Computed values

When intermetallic MoNiCu in I4mm is calculated with AM05, the unit cell volume is 73.55 Å³ and the number of formula units Z is 2.

We ran r2SCAN+rVV10 on the hafnium tin sulfide Hf3SnS8 in P-3m1 and found that its unit cell volume (Z = 1) is 272.4 Å³.

We ran EAM (force field) on intermetallic CoPt6Ni5 in Cmmm and found that its unit cell volume (Z = 2) is 303.8 Å³.

We ran PBEsol on the indium gallium phosphide In3GaP4 in P-43m and found that its unit cell volume is 191.9 Å³, its number of formula units Z is 1 and its volume per atom is 23.98 Å³.

We ran PBEsol on B1 NbC and found that its unit cell volume is 87.79 Å³ and its number of atoms in the cell is 8.

When the cesium bismuth copper fluoride Cs2BiCu3F11 in Cm is calculated with HSE06, the unit cell volume (Z = 2) is 608.6 Å³ and the volume per atom is 17.90 Å³.

When the silver gold gallium antimonide Ag2Au6Ga2Sb in Cm is calculated with MACE-MPA-0 (machine-learned potential), the unit cell volume (Z = 2) is 411.2 Å³.

When the potassium barium manganese chloride KBa2MnCl8 in P-1 is calculated with r2SCAN+U+rVV10, the unit cell volume (Z = 1) is 333.4 Å³.